DFT results

At the r2SCAN+rVV10 level, rhombohedral Ag<sub>2</sub>Cl<sub>6</sub>IrRb (R-3, No. 148) shows an energy above hull (E<sub>hull</sub>) of 37 meV atom⁻¹, a cohesive energy of 3.28 eV atom⁻¹, a calculated density of 4.24 g cm⁻³ and a spin-orbit-corrected formation energy per atom of -1.020 eV atom⁻¹.
According to r2SCAN+rVV10, orthorhombic K<sub>2</sub>P<sub>2</sub>Pt (Cmcm, No. 63) has an energy above hull (E<sub>hull</sub>) of 29 meV atom⁻¹, a cohesive energy of 3.64 eV atom⁻¹, a calculated density of 4.33 g cm⁻³ and a spin-orbit-corrected formation energy per atom of -0.616 eV atom⁻¹.
According to r2SCAN, monoclinic BiCr<sub>2</sub>Na<sub>3</sub>S<sub>6</sub> (C2/m, No. 12) has an energy above hull (E<sub>hull</sub>) of 53 meV atom⁻¹, a cohesive energy of 3.60 eV atom⁻¹, a calculated density of 3.99 g cm⁻³ and a spin-orbit-corrected formation energy per atom of -1.055 eV atom⁻¹.
At the r2SCAN level, tetragonal Cu<sub>6</sub>Se<sub>8</sub>TaV (P-4m2, No. 115) shows an energy above hull (E<sub>hull</sub>) of 0.0 meV atom⁻¹, a cohesive energy of 4.10 eV atom⁻¹, a calculated density of 5.82 g cm⁻³ and a spin-orbit-corrected formation energy per atom of -0.586 eV atom⁻¹.
According to r2SCAN, monoclinic CaPZn (C2/m, No. 12) has an energy above hull (E<sub>hull</sub>) of 75 meV atom⁻¹, a cohesive energy of 3.22 eV atom⁻¹ and a calculated density of 3.58 g cm⁻³.
According to r2SCAN+rVV10, rhombohedral Ag<sub>2</sub>AuBr<sub>6</sub>In (R3, No. 146) has an energy above hull (E<sub>hull</sub>) of 53 meV atom⁻¹, a cohesive energy of 2.72 eV atom⁻¹, a calculated density of 6.17 g cm⁻³ and a spin-orbit-corrected formation energy per atom of -0.543 eV atom⁻¹.
According to r2SCAN+U, Rb3U4O12 (R-3m) has an energy above hull (E<sub>hull</sub>) of 24 meV atom⁻¹ and a calculated density of 7.34 g cm⁻³.
At the r2SCAN level, Rb2LiAl3H12 (R-3m) shows an energy above hull (E<sub>hull</sub>) of 1 meV atom⁻¹, a cohesive energy of 2.59 eV atom⁻¹ and a calculated density of 2.17 g cm⁻³.
At the r2SCAN+U level, SrFeO2Cl (C2/m) shows an energy above hull (E<sub>hull</sub>) of 19 meV atom⁻¹ and a calculated density of 3.89 g cm⁻³.
At the r2SCAN+U level, triclinic Cs<sub>2</sub>Np<sub>2</sub>O<sub>7</sub>Rb (P-1, No. 2) shows an energy above hull (E<sub>hull</sub>) of 34 meV atom⁻¹ and a calculated density of 6.91 g cm⁻³.
At the r2SCAN+rVV10 level, Cs2SnIBr3 (I4mm) shows an energy above hull (E<sub>hull</sub>) of 12 meV atom⁻¹, a cohesive energy of 3.04 eV atom⁻¹, a calculated density of 4.08 g cm⁻³ and a spin-orbit-corrected formation energy per atom of -1.470 eV atom⁻¹.
At the r2SCAN level, monoclinic BrK<sub>5</sub>O<sub>6</sub> (C2/m, No. 12) shows an energy above hull (E<sub>hull</sub>) of 266 meV atom⁻¹, a cohesive energy of 2.82 eV atom⁻¹ and a calculated density of 3.09 g cm⁻³.
According to r2SCAN+rVV10, triclinic C<sub>14</sub>H<sub>12</sub>ClIN<sub>2</sub>O<sub>3</sub> (P-1, No. 2) has an energy above hull (E<sub>hull</sub>) of 250 meV atom⁻¹, a cohesive energy of 4.98 eV atom⁻¹, a calculated density of 1.95 g cm⁻³ and a spin-orbit-corrected formation energy per atom of -0.225 eV atom⁻¹.
According to r2SCAN, trigonal Cs<sub>3</sub>O<sub>6</sub>PmSb<sub>2</sub> (P-3m1, No. 164) (remark: 4f levels left out) has an energy above hull (E<sub>hull</sub>) of 0.0 meV atom⁻¹, a calculated density of 5.32 g cm⁻³ and a spin-orbit-corrected formation energy per atom of -2.105 eV atom⁻¹.
At the r2SCAN+U level, CePmCl5 (P21/m) (remark: 4f levels left out) shows an energy above hull (E<sub>hull</sub>) of 0.0 meV atom⁻¹, a calculated density of 4.03 g cm⁻³ and a net magnetic moment excluding Pm 4f moments of 2 μB per formula unit.
According to r2SCAN+U, monoclinic CuF<sub>4</sub>Na<sub>2</sub> (P2<sub>1</sub>/c, No. 14) has an energy above hull (E<sub>hull</sub>) of 0.0 meV atom⁻¹ and a calculated density of 3.68 g cm⁻³.
According to r2SCAN, Nd2Ta2O7Cl2 (C2/m) (remark: 4f levels left out) has an energy above hull (E<sub>hull</sub>) of 0.0 meV atom⁻¹, a calculated density of 7.23 g cm⁻³ and a spin-orbit-corrected formation energy per atom of -3.263 eV atom⁻¹.
At the r2SCAN+rVV10 level, monoclinic InSe<sub>3</sub>Y (P2<sub>1</sub>/m, No. 11) shows an energy above hull (E<sub>hull</sub>) of 79 meV atom⁻¹, a cohesive energy of 4.37 eV atom⁻¹ and a calculated density of 4.91 g cm⁻³.
At the r2SCAN level, RbCdSbF6 (P3) shows an energy above hull (E<sub>hull</sub>) of 94 meV atom⁻¹, a cohesive energy of 3.63 eV atom⁻¹, a calculated density of 4.71 g cm⁻³ and a spin-orbit-corrected formation energy per atom of -2.557 eV atom⁻¹.
According to r2SCAN+rVV10, monoclinic AuCu<sub>2</sub>F<sub>8</sub> (C2/m, No. 12) has an energy above hull (E<sub>hull</sub>) of 157 meV atom⁻¹, a cohesive energy of 3.15 eV atom⁻¹, a calculated density of 5.51 g cm⁻³ and a spin-orbit-corrected formation energy per atom of -1.415 eV atom⁻¹.
According to r2SCAN, tetragonal CsSi (I4<sub>1</sub>/acd, No. 142) has an energy above hull (E<sub>hull</sub>) of 13 meV atom⁻¹, a cohesive energy of 2.83 eV atom⁻¹ and a calculated density of 3.54 g cm⁻³.
At the r2SCAN level, monoclinic Ba<sub>6</sub>Ca<sub>3</sub>Sr<sub>2</sub> (C2/m, No. 12) shows an energy above hull (E<sub>hull</sub>) of 65 meV atom⁻¹, a cohesive energy of 1.96 eV atom⁻¹ and a calculated density of 2.86 g cm⁻³.
At the r2SCAN+rVV10 level, C10H7Br3N2O (P-1) shows an energy above hull (E<sub>hull</sub>) of 363 meV atom⁻¹, a cohesive energy of 4.80 eV atom⁻¹ and a calculated density of 2.42 g cm⁻³.
At the r2SCAN+U level, monoclinic BaCaFe<sub>4</sub>O<sub>7</sub> (Cc, No. 9) shows an energy above hull (E<sub>hull</sub>) of 23 meV atom⁻¹ and a calculated density of 4.67 g cm⁻³.